DFT results

Formula & Space group & Case & Method & Remark & Surface energy γ [J/m^2] \\
\hline
Pt6Si5 & P21/m & (102) surface & r2SCAN & - & 1.65 \\
PrH3 & Imm2 & (100)-oriented surface & r2SCAN & - & 0.89 \\
KAlH4 & P4/mmm & (112)-oriented surface & r2SCAN & - & 0.28 \\
TiFe14Al & Cmmm & (111)-oriented surface & r2SCAN & - & 2.42 \\
MnPdS2 & R-3m & (11-20) surface, 4.7 Å film & PBEsol & - & 0.77 \\
Zr2CN & P63/mmc & (10-10)-oriented surface & r2SCAN & - & 1.96 \\
KAg3GaTa3O12 & P21/m & (100) surface & PBEsol & - & 0.71 \\
Ta2Cr2C3 & C2/m & (31-1)-oriented surface & r2SCAN & - & 1.95 \\
Zr3NbMo4N8 & Pm & (10-3)-oriented surface & r2SCAN & - & 1.97 \\
ordered Sr0.75Ca0.25Si2 & R32 & (10-14)-oriented surface & r2SCAN & - & 0.81 \\
Mg4Rh3Cu & I4/mmm & (101)-oriented surface, top layer a half layer of Cu, then Mg & r2SCAN & - & 1.64 \\
Ca2PtInGaAs3 & P-3m1 & (01-14)-oriented surface & r²SCAN+rVV10 & - & 0.93 \\
Hf3NbC2Si2 & P3m1 & (11-20)-oriented surface, film 4.8 angstroms in thickness & optB88-vdW & doubtful: it includes the strain energy of another functional's geometry & 2.48 \\
CuAt & F-43m & (100)-oriented surface & r²SCAN+rVV10 & - & 0.19 \\
Li5TaO5 & C2/m & (110)-oriented surface & r2SCAN & - & 0.81 \\
Ti2NbMo3 & Amm2 & (010)-oriented surface, film 4.4 angstroms in thickness & HSE06 & doubtful: it includes the strain energy of another functional's geometry & 2.59 \\
CaSc2Pd2 & P4/mbm & (100) surface, 3.9 Å film & optPBE-vdW & doubtful: it includes the strain energy of another functional's geometry & 1.24 \\
YRuSi & Pnma & (010)-oriented surface, film 8.6 angstroms in thickness & r²SCAN+rVV10 & doubtful: it includes the strain energy of another functional's geometry & 1.95 \\
Na2Ti6O13 & C2/m & (20-1)-oriented surface & r2SCAN & - & 0.83 \\
Mg6TiO8 & Fm-3m & (210) surface & r2SCAN & - & 1.71 \\
Nb4V12BeB9 & P4/mcc & (112)-oriented surface & r2SCAN & - & 3.27 \\
Be4SiC3 & I-4m2 & (116) surface & r2SCAN & - & 2.14 \\
CsYMnBr6 & P312 & (11-20)-oriented surface, film 3.5 angstroms in thickness & HISS & doubtful: it includes the strain energy of another functional's geometry & 0.15 \\
VCoB3 & Cmcm & (010)-oriented surface, spin polarization neglected & r2SCAN & - & 2.73 \\
NpSi & Cmcm & (001)-oriented surface, film 17.0 angstroms in thickness & HISS & doubtful: it includes the strain energy of another functional's geometry & 1.14 \\
Pt2AgCd & R-3m & (10-17) surface & r²SCAN+rVV10 & - & 1.40 \\
Cd4SbP3 & Pc & (100) surface & r2SCAN & - & 0.48 \\
Ba3Ge2N2 & P21/m & (20-1)-oriented surface, top layer Ba, then Ba and BaGeN & r²SCAN+rVV10 & - & 0.67 \\
LuScVMoC4 & P-6m2 & (10-12) surface & PBEsol & - & 2.32 \\
Au3In2Bi & Cmcm & (010)-oriented surface, film 7.7 angstroms in thickness & r2SCAN & doubtful: it includes the strain energy of another functional's geometry & 0.69 \\
Ni7PdSi8 & P-1 & (100)-oriented surface, spin polarization neglected & PBEsol & - & 1.91 \\
TaCu3Po4 & P-43m & (111) surface & r²SCAN+rVV10 & - & 0.56 \\